DFT results

1. RaY2NiO5 (space group Immm): r2SCAN+U electron DOS mass mde 0.78 m₀, effective density of states in the conduction band at room temperature 1.7e+19 cm⁻³, energy offset of the next same-spin conduction band 0.39 eV, hole eff. mass 1.5 m₀, density of states effective mass of holes 2.3 m₀, Nv at room temperature 8.7e+19 cm⁻³
2. Gd2SiO5 (space group P2_1/c): r²SCAN electron DOS mass mde 21 m₀, effective density of states in the conduction band at room temperature 2.3e+21 cm⁻³, energy offset of the next same-spin conduction band 0.00 eV, hole eff. mass 7.0 m₀, density of states effective mass of holes 7.2 m₀, Nv at room temperature 4.8e+20 cm⁻³
3. Na2VCl6 (space group P2_1/c): r2SCAN+U electron DOS mass mde 4.8 m₀, effective density of states in the conduction band at room temperature 2.6e+20 cm⁻³, energy offset of the next same-spin conduction band 0.00 eV, ΔE from CBM to opposite-spin CBM 0.81 eV, hole eff. mass 7.9 m₀, density of states effective mass of holes 7.5 m₀
4. Ra2GeF8 (space group C2/m): r²SCAN electron DOS mass mde 0.50 m₀, effective density of states in the conduction band at room temperature 8.9e+18 cm⁻³, energy offset of the second conduction band from the first 1.99 eV, hole eff. mass 7.2 m₀, density of states effective mass of holes 18 m₀, Nv at room temperature 1.9e+21 cm⁻³